Sr2AsBr (R-3m); PBE0; calculated E_gap 2.71 eV
Ga2S3 (Imm2), evaluated at temperature T = 300 K; DFT (r2SCAN); median speed of the phonons responsible for heat conduction along the easiest heat-flow direction 2.2 km s⁻¹; median relaxation time τ of the heat carriers in the direction of maximum thermal conductivity 20 ps
PtFe7N2 (Fm-3m); DFT (r2SCAN); magnetization 2.04 T; spin polarisation at the Fermi level -46 %
Al3Ni2La5(001) (Cmcm), outermost layer Ni, subsurface La2Al2; DFT (r2SCAN); work function φ 3.10 eV
Al4PtRu3 (Pmmm); DFT-PBEsol; wavenumber of the lowest-lying optical phonon at the Brillouin zone centre (negative if imaginary) 101.2 cm^-1; EPC constant λ 0.275; electron mean free path at room temperature 12.12 nm
VS2 (P63mc); r2SCAN+rVV10 shifted to the HSE06 gap; n_∞ 3.82; electronic dielectric constant 14.6; n(589 nm) 3.83; Δn (long-wavelength limit) 0.745; double refraction for 589 nm light 0.420; absorption threshold for vertical transitions at α = 1 μm⁻¹ 0.88 eV
Ag5Pd4 (I4/mmm); DFT (r2SCAN); atomic volume 16.1 Å³/atom
V2Bi4O11 (P-1); DFT (r2SCAN); calculated minimum vertical gap between the valence and conduction bands 2.47 eV; bandgap calculated with spin–orbit coupling (SOC) 2.39 eV
Ca3Cu2Al7 (R-3m), (0001) surface, ending in half a plane of Al over Ca; DFT (r2SCAN); surface energy σ 1.02 J m-2
orpiment (As2S3) (P21/c), chlorine substitutional on sulfur, on the 4e position, fractional coordinates 0.06, 0.71, 0.12; r2SCAN+rVV10 with HSE06 band edges; ZPL for capture of a valence-band hole (initial charge state 0) 1.44 eV; Franck-Condon shift d_FC for capture of a hole by a center of charge 0 0.68 eV; avg. phonon energy (h⁺ capture at q = 0) 16 meV; lower limit on the Huang–Rhys factor for hole capture by a center of charge 0 42.2; classical nonradiative hole-trapping barrier (defect charge 0 before capture) 0.21 eV; peak emission energy E_em for hole capture at charge 0 (if radiative) 0.76 eV
CoNaCsBr4 (P21/m); hybrid DFT (HSE06); max. abs. magnetic moment per Co atom (within atomic spheres) 2.59 μB
Pt2Pd7 (P-31m); DFT (r2SCAN); plasma energy 6.26 eV; rms Fermi velocity ⟨v_F²⟩^(1/2) 3.81 ×10⁵ m/s; resistivity–mean free path product (ρλ) 6.16 ×10⁻¹⁶ Ω m²; lowest plasma frequency ω_p 6.21 eV; largest principal plasma frequency 6.28 eV; product of resistivity and electron mean free path along the most favourable axis 6.16 ×10⁻¹⁶ Ω m²